DFT results

r2SCAN gives RbY(TeO₃)₂ (space group P2₁/c) (temperature: 300) a r2SCAN BTE mean free path Λ50 at 50% thermal conductivity accumulation at room temperature of 1.8 nm. PBEsol gives 3R-CuScO₂ (remark: doubtful) a directionally averaged linear coefficient of thermal expansion (CTE) at room temperature of 2.168 ppm/°C. r2SCAN+U gives BeFeGaO₄ (space group P2₁/m) a highest magnetic moment on any atom of 3.74 Bohr magnetons, a saturation magnetization of 0.00 T and an energy of the lowest non-ferromagnetic order relative to the ferromagnetic state of -151 meV per magnetic atom. r2SCAN+rVV10 gives CsPO3 (space group Pnma) a mean atomic volume of 19.0 A^3/atom. HSE06 gives Li₄MgF₆ (space group C2) a computed min. direct gap of 10.66 eV. r2SCAN+rVV10 gives CsAu₅Te₃ (space group P2₁/m) a mean atomic volume of 31.1 A^3/atom. rigid-ion Morse (force field) gives Zn₂SnGeO₆ (space group R3) (remark: without LO-TO splitting) a highest Γ-point phonon frequency of 809 cm⁻¹. PET-MAD corrected by r2SCAN, by classical dynamics gives NaMgSbO4 (space group P1) (element: Na, temperature: 600, vacancies: 2) (remark: an upper limit) a log₁₀ of the sodium self-diffusion coefficient (or its upper limit) from molecular dynamics with a DFT-corrected interatomic potential at 600 K with 2% of Na sites vacant of -6.11 cm²/s and a log Na-ion conductivity (or upper bound) at 600 K with 2% Na vacancies of -1.21 log₁₀ of S/cm.